Calculated properties

Formula  Symmetry  Theory  Result
Ge₂SiC  P6̄m2  rev-vdW-DF2  unit cell volume (4 atoms) 86.37 Å³
ordered Na₀.₈Li₀.₂I  R3̄m  PBEsol  unit cell volume (hexagonal axes, 30 atoms) 942.3 Å³; volume per atom 31.41 Å³
Y₂ZnGa₈  P4/mmm  r2SCAN  unit cell volume (Z = 1) 208.8 Å³
Li₂CuUO₄  I4/mmm  r²SCAN+U  unit cell volume 171.8 Å³; number of formula units Z 2; volume per atom 10.74 Å³
TaNbP₂O₁₀  Amm2  HSE06  unit cell volume 375.3 Å³; number of atoms in the cell 28; volume per atom 13.40 Å³
Cs₂NaAlCl₆  Fm3̄m  r²SCAN+D3(BJ)  unit cell volume (Z = 4) 1064 Å³
Cu₁₀InSn  C2/m  MACE-MPA-0 (machine-learned potential)  unit cell volume 326.0 Å³; number of atoms in the cell 24; volume per atom 13.59 Å³
Sn₇SiO₁₆  Immm  r2SCAN  unit cell volume 553.9 Å³; number of formula units Z 2; volume per atom 11.54 Å³
Hf2TaCo9  R-3m  r2SCAN  unit cell volume (hexagonal axes) 440.6 Å³; number of atoms in the cell 36; volume per atom 12.24 Å³
Cu₂ZnSiTe₄  Aem2  PET-MAD-S 1.6 (machine-learned potential)  unit cell volume (Z = 4) 853.7 Å³
Pt7Ni  Fm-3m  r²SCAN+rVV10  unit cell volume (32 atoms) 469.8 Å³
CsCdInTe₃  C2/c  optB86b-vdW  unit cell volume (Z = 16) 3870 Å³
NiTe  R3̄m  r²SCAN+rVV10  unit cell volume (hexagonal axes, 12 atoms) 251.9 Å³; volume per atom 20.99 Å³
cubic Laves phase YCo₂  -  r2SCAN  unit cell volume 369.1 Å³; number of formula units Z 8
Pb3HgTe4  P4/mmm  LDA  unit cell volume (Z = 1) 246.0 Å³
InGa₂AlP₄  Pm  GFN1-xTB (tight binding)  unit cell volume 183.2 Å³; number of formula units Z 1
CsRbCd₂P₂  P4mm  r²SCAN+D4+SOC  unit cell volume 171.1 Å³; number of formula units Z 1; volume per atom 28.52 Å³
K₂WS₄  Pnma  HSE06+D3  unit cell volume (28 atoms) 742.3 Å³
Ti5Cu2Ni  I4/mmm  r2SCAN  unit cell volume 232.4 Å³; number of formula units Z 2; volume per atom 14.52 Å³
Zn₄Te₂SeS  P4̄2m  PBEsol  unit cell volume 193.8 Å³; number of atoms in the cell 8
Ti₆Ni₄InGa  I4/mmm  HISS  unit cell volume (24 atoms) 350.4 Å³
BaSrLa2F10  I4/mmm  PBEsol  unit cell volume 409.4 Å³; number of atoms in the cell 28
In₄NSb₃  I4̄2m  HSE06  unit cell volume (Z = 2) 459.5 Å³; volume per atom 28.72 Å³
HfTe₅  Cmcm  rev-vdW-DF2  unit cell volume (24 atoms) 797.9 Å³; volume per atom 33.25 Å³